Simulation summary

Within r2SCAN with HSE06 band edges, a Mg dopant on an Al site in Al₂MoO₆ in P4₂/mnm (defect formation energy minimized over growth conditions) (remark: further charges may be stable) is found to have a formation energy with Fermi level at valence band top (charge 0) of 1.76 eV and a formation energy with Fermi level at valence band top (charge -1) of 2.21 eV.